crystal, symmetry, system, theory, remark, result
Ti5C4, I4/m, -, r2SCAN, -, density of states within about 0.2 eV of the Fermi energy 0.285 states/eV per atom
tetragonal Cr₂Ir₃Zn, "P4/mmm, #123", -, r2SCAN, "metallic, and in good metals electrons carry most of the heat", B/G ratio 1.96; compressional wave velocity 5.08 km s⁻¹; shear wave velocity 2.80 km s⁻¹; mean sound speed 3.12 km s⁻¹; θ_D 389 K; amorphous limit of the lattice thermal conductivity 1.0 W m⁻¹ K⁻¹
orthorhombic Mn₂Fe₄CoPd₅, "Pmm2, #25", -, PET-OMat-S (machine-learned potential), not the ground state, heat of formation -0.04 eV per atom
rhombohedral Nb₂Mo₂O₁₁, "R3̄m, #166", -, HSE12, -, CBM effective mass 0.67 m₀
tetragonal MnAl₂Sn, "P4₂/mnm, #136", spin-unpolarized, r2SCAN, -, calculated E_gap 0.41 eV
amorphous Ti₀.₈₆La₀.₁₄O₁.₉₃, -, -, r2SCAN+rVV10, a learned potential made the glass; this method failed its lab check; its conductivities tend to be low, κ_AF at 600 K 1.28 W m⁻¹ K⁻¹
orthorhombic Ba₂MgAsP, "Cmc2₁, #36", -, r2SCAN and r2SCAN+rVV10, signs depend on the cell's orientation, ionic contribution to the Pockels coefficient r33 -2.49 pm/V; ionic contribution to the Pockels coefficient r23 1.69 pm/V; ionic contribution to the Pockels coefficient r42 1.67 pm/V; ionic contribution to the Pockels coefficient r13 0.73 pm/V; ionic contribution to the Pockels coefficient r51 0.53 pm/V
rhombohedral Ti₂Co₃Ir₃, "R3̄m, #166", superlattice with 1/1 periodicity, RPA@PBEsol, doubtful: it includes the strain energy of another functional's geometry, heat of formation -0.44 eV per atom
cubic Be₃ZnSe₄, "P4̄3m, #215", at 5 gigapascals, PBEsol, -, lowest optical-branch frequency at the BZ center (negative for an imaginary mode) 96.71 cm⁻¹
triclinic GaC₃H₇S₂, "P1̄, #2", -, r2SCAN+rVV10 shifted to the HSE06 gap, -, long-wavelength refractive index 1.86; clamped-ion dielectric permittivity ε(∞) 3.46; n(589 nm) 1.90; static electronic birefringence 0.107; Δn at 589 nm 0.114; Abbe number 34
tetragonal BeZnGe₂As₄, "I4̄, #82", -, r2SCAN, -, in-plane (ab) electron effective mass 0.22 m₀; electron effective mass along the c axis 0.30 m₀
rhombohedral BaHgF₆, "R3̄m, #166", -, r2SCAN, -, absolute value of the spin moment μ_S at the Hg site (SOC included) 0.55 μB; absolute value of the spin moment μ_S at the F site (SOC included) 0.21 μB
orthorhombic SmPd₂Si, "Pnma, #62", -, r2SCAN, -, Pd-site V_zz -7.16 ×10²¹ V/m²; Pd quadrupolar asymmetry parameter η_Q 0.76; absolute value of eQV_zz/h at the palladium nucleus 114 MHz; highest ν_NQR(Pd) 31.4 MHz; Si-site V_zz 1.89 ×10²¹ V/m²; Si quadrupolar asymmetry parameter η_Q 0.90
trigonal YScNpO₆, "P3̄1c, #163", -, r2SCAN+U, -, shortest Np–O distance 2.06 Å; shortest Sc–O distance 2.11 Å; shortest Y–O distance 2.31 Å
Bi2MnInO6, P1, -, r2SCAN+U, -, stiffness matrix element C24 -19.8 GPa; stiffness matrix element C25 -6.0 GPa; stiffness matrix element C26 14.2 GPa; stiffness matrix element C34 -19.7 GPa; stiffness matrix element C35 -1.3 GPa; stiffness matrix element C36 3.7 GPa
tetragonal BeZnTe₂, "P4̄m2, #115", -, HSE06, doubtful: it includes the strain energy of another functional's geometry, formation energy referenced to the F4̄3m phases of ZnTe and BeTe 24.65 meV/atom